compound; space group; theory; result
Pb2Bi2Se5; P-3m1; r2SCAN+rVV10; "shear modulus 23 GPa; Young's modulus 58 GPa"
Ca6IrTe2; P-62m, hexagonal; r2SCAN+rVV10; "shear modulus 24.0 GPa; Young's modulus 59.8 GPa; negative ratio of transverse to axial strain 0.24; ρ 4.33 g cm⁻³; bulk modulus under hydrostatic loading 38.8 GPa; universal elastic anisotropy index 0.24"